DFT results

FePt4Au [P4/mmm]
functional: DFT-r2SCAN
energy above hull (E_hull): 85 meV per atom
cohesive energy Ec: 5.26 eV/atom
total density of states (TDOS) at EF: 0.60 per eV per atom
bare electronic specific heat coefficient γ: 8.46 mJ/(mol K²)
volumetric mass density: 18.82 g/cm³
formation energy with SOC: -0.118 eV/atom

Tl4PbCdO8 [R3m]
functional: DFT-r2SCAN
energy above hull (E_hull): 62 meV per atom
cohesive energy Ec: 3.35 eV/atom
total density of states (TDOS) at EF: 0.05 per eV per atom
bare electronic specific heat coefficient γ: 1.5 mJ/(mol K²)
volumetric mass density: 9.36 g/cm³
formation energy with SOC: -0.806 eV/atom

SrLa2HfO6 [R3]
functional: DFT-r2SCAN
phonon entropy Sph(50 K): 23 J/(mol K)
phonon entropy Sph(100 K): 73 J/(mol K)
phonon entropy Sph(200 K): 170 J/(mol K)
phonon entropy Sph(298 K): 248 J/(mol K)
phonon entropy Sph(600 K): 406 J/(mol K)
phonon entropy Sph(1000 K): 529 J/(mol K)

Ti6AlSb [Amm2]
functional: DFT-r2SCAN
energy above hull (E_hull): 15 meV per atom
cohesive energy Ec: 4.63 eV/atom
total density of states (TDOS) at EF: 0.49 per eV per atom
bare electronic specific heat coefficient γ: 9.36 mJ/(mol K²)
volumetric mass density: 5.24 g/cm³
formation energy with SOC: -0.354 eV/atom

Ca2IrZn7 [P-4m2]
functional: DFT-r2SCAN
energy above hull (E_hull): 65 meV per atom
cohesive energy Ec: 2.44 eV/atom
total density of states (TDOS) at EF: 0.36 per eV per atom
bare electronic specific heat coefficient γ: 8.5 mJ/(mol K²)
volumetric mass density: 6.74 g/cm³
formation energy with SOC: -0.272 eV/atom

Mg2Co3Zn [R-3m]
functional: DFT-r2SCAN
energy above hull (E_hull): 0.0 meV per atom
cohesive energy Ec: 3.22 eV/atom
total density of states (TDOS) at EF: 0.53 per eV per atom
bare electronic specific heat coefficient γ: 7.44 mJ/(mol K²)
volumetric mass density: 5.82 g/cm³

ZrTi5Co6 [Cmmm]
functional: DFT-r2SCAN
energy above hull (E_hull): 23 meV per atom
cohesive energy Ec: 5.16 eV/atom
total density of states (TDOS) at EF: 0.57 per eV per atom
bare electronic specific heat coefficient γ: 16.1 mJ/(mol K²)
volumetric mass density: 6.82 g/cm³

BaMgBiF [P4/nmm]
functional: PET-OMAD-S (machine-learned potential)
lowest ω_opt(Γ) (< 0 if imaginary): 54.81 cm⁻¹
direction-averaged CLTE at 300 K: 19.43 ppm/°C
overall Grueneisen parameter (T = 300 K): 1.343
Cp at 300 K: 97.64 J/(mol K)
entropy S at T = 298.15 K: 159.16 J/(mol K)

La2Ni3Si2 [C2/m]
functional: DFT-r2SCAN
energy above hull (E_hull): 104 meV per atom
cohesive energy Ec: 5.06 eV/atom
total density of states (TDOS) at EF: 0.65 per eV per atom
bare electronic specific heat coefficient γ: 10.64 mJ/(mol K²)
volumetric mass density: 6.78 g/cm³

Ca3RhGa3Ge2 [P-62m]
functional: DFT-r2SCAN
energy above hull (E_hull): 56 meV per atom
cohesive energy Ec: 3.77 eV/atom
total density of states (TDOS) at EF: 0.63 per eV per atom
bare electronic specific heat coefficient γ: 13.32 mJ/(mol K²)
volumetric mass density: 5.32 g/cm³

Rb3Na2HgF9 [P-3m1]
functional: DFT-r2SCAN
energy above hull (E_hull): 22 meV per atom
cohesive energy Ec: 3.21 eV/atom
total density of states (TDOS) at EF: 0.57 per eV per atom
bare electronic specific heat coefficient γ: 20.1 mJ/(mol K²)
volumetric mass density: 4.43 g/cm³
formation energy with SOC: -2.361 eV/atom

titanium monoarsenide (TiAs) [P6_3/mmc], +3% uniaxial strain along [11-20]
functional: PBEsol+DMFT
electronic specific heat coefficient Cel/T: 2.604 mJ/(mol K²)